{"formula": "intermetallic NiPtZn3Sn2", "sg": "No. 194", "case": "isolated Sc impurity", "xc": "DFT (r2SCAN)", "remark": "it replaces Sn; with a chemical potential of -0.09 eV for the replaced atom", "heat of solution ΔH_sol from the pure element [eV]": -1.24}
{"formula": "Ta3B2", "sg": "P4/mbm", "case": "dilute Al solute", "xc": "DFT (r2SCAN)", "remark": "it replaces Ta; with a chemical potential of -0.17 eV for the replaced atom", "heat of solution ΔH_sol from the pure element [eV]": 0.66}
{"formula": "intermetallic Y3Rh", "sg": "No. 62", "case": "isolated S impurity", "xc": "DFT (r2SCAN)", "remark": "it replaces Rh; with a chemical potential of -2.08 eV for the replaced atom", "heat of solution ΔH_sol from the pure element [eV]": -3.98}
{"formula": "Ni3Sn4", "sg": "C2/m", "case": "dilute Te solute", "xc": "DFT (r2SCAN)", "remark": "it replaces Sn; with a chemical potential of 0.0 eV for the replaced atom", "heat of solution ΔH_sol from the pure element [eV]": 0.20}
{"formula": "tantalum aluminum carbide (Ta3Al2C)", "sg": "No. 213", "case": "isolated Hf impurity", "xc": "DFT (r2SCAN)", "remark": "it replaces Ta; with a chemical potential of -0.3 eV for the replaced atom", "heat of solution ΔH_sol from the pure element [eV]": -0.45}
{"formula": "rock-salt ErP", "case": "isolated Ta impurity", "xc": "DFT (r2SCAN)", "remark": "it replaces Er; with a chemical potential of -3.69 eV for the replaced atom", "heat of solution ΔH_sol from the pure element [eV]": -1.02}
{"formula": "cobalt boride (Co3B)", "sg": "No. 62", "case": "isolated Cu impurity", "xc": "DFT (r2SCAN)", "remark": "it replaces Co; with a chemical potential of 0.0 eV for the replaced atom", "heat of solution ΔH_sol from the pure element [eV]": 0.41}
{"formula": "B20 CoSi", "sg": "P213", "case": "dilute B solute on Si's site", "xc": "DFT (r2SCAN)", "remark": "with a chemical potential of -0.96 eV for the replaced atom", "heat of solution ΔH_sol from the pure element [eV]": 0.67}